Sc₆AlGaN₂ (Fm3̄m) by DFT-LDA -> volume 16.1 Å3/atom
V₃WMo (C2/m) by r2SCAN meta-GGA (remark: metallic, and in good metals electrons carry most of the heat) -> K/μ 5.07, compressional wave velocity 5.38 km s⁻¹, shear wave velocity 2.12 km s⁻¹, mean sound velocity vm 2.41 km s⁻¹, θD 296 K, κL,min 0.91 W m-1 K-1
tin telluride (P4₂/mmc) by DFT (PBEsol) -> mass density 5.770 g/cm³, average nearest-neighbor distance ⟨dNN⟩ 2.974 angstrom, lattice parameter a 4.022 angstrom, lattice parameter c 8.763 angstrom, Sn-site bond length averaged over the 4 nearest neighbours 2.974 angstrom; vs experiment: SnTe (cubic, Fm-3m): density = 6.45 g/cm³
chromium tetrafluoride (C2/c), at 300 K by r²SCAN+U+rVV10 -> 100 × F_cubic/F_harmonic at classical thermal displacements 17, percentage of the inverse lifetime of heat-carrying phonons due to four-phonon collisions 14, off-diagonal contribution to lattice thermal conductivity in percent 20
strontium hydride iodide (P4/nmm), two-dimensional (2D) nanosheet, 1 layer by HSE06+D3 -> energy of cleavage 0.17 J m⁻²
CaCeGeO₅ (C2/c) by r²SCAN shifted to the HSE06 gap -> long-wavelength index of refraction 1.88, high-frequency dielectric constant 3.52, refractive index n (λ = 589 nm) 1.92, Δn(λ → ∞) 0.085, birefringence at a wavelength of 589 nm 0.096, Vd 30
Na3Sc2NpS6 (C2/m) by r2SCAN meta-GGA -> mean atoms-in-molecules (AIM) charge on Na 0.86 e, mean atoms-in-molecules (AIM) charge on Sc 1.88 e, mean atoms-in-molecules (AIM) charge on Np 1.89 e, mean atoms-in-molecules (AIM) charge on S -1.37 e
Pb₂CdSn₂S₅ (R3̄m) by DFT (PBEsol) -> Voigt–Reuss–Hill shear modulus 26.02 GPa, VRH Young's modulus 68.79 GPa, c11 96.39 GPa, c12 47.81 GPa, c13 50.49 GPa, c33 88.71 GPa
cubic MgO(100)/rhombohedral RbLuSe₂(0001) junction by r²SCAN+rVV10 -> interface separation energy 0.17 J m⁻², shortest nearest-neighbor distance across the interface 3.59 angstrom, interface dipole potential 0.21 eV
cotunnite-type CaH2 (Pnma), Fe on Ca's site by r²SCAN with HSE06 band edges (remark: further charges may be stable) -> 300 K emission peak width (FWHM) for capture of a CBM electron by the +1 charge state 0.68 eV
C₃H₃N₃S₃ (P1̄) by r²SCAN+rVV10 -> theoretical Eg^dir 2.28 eV
ZnBeSe2 (P3m1) by r²SCAN shifted to the HSE06 gap -> long-wavelength index of refraction 2.39, high-frequency dielectric constant 5.74, refractive index n (λ = 589 nm) 2.50, Δn(λ → ∞) 0.056, birefringence at a wavelength of 589 nm 0.066, Vd 19